DFT results

r2SCAN+rVV10 predicts that Bi2 O1 Se2 (Cmc2$_1$) has a mean Bader basin volume (Bi) of 22.2 Å³, a mean Bader basin volume (O) of 13.9 Å³ and a mean Bader basin volume (Se) of 32.1 Å³.

DFT-r2SCAN gives F6 K4 Zn1 (R$\bar{3}$c) a mean Bader basin volume (K) of 19.1 Å³, a mean Bader basin volume (Zn) of 8.5 Å³ and a mean Bader basin volume (F) of 15.7 Å³.

DFT-r2SCAN predicts that As2 La1 Ni2 Sr1 (P$\bar{3}$m1) has a mean Bader basin volume (Sr) of 18.8 Å³, a mean Bader basin volume (La) of 21.3 Å³, a mean Bader basin volume (Ni) of 17.2 Å³ and a mean Bader basin volume (As) of 25.9 Å³.

DFT-r2SCAN predicts that Au2 Pt1 Y1 (I$\bar{4}$m2) has a mean Bader basin volume (Y) of 13.1 Å³, a mean Bader basin volume (Pt) of 21.0 Å³ and a mean Bader basin volume (Au) of 20.4 Å³.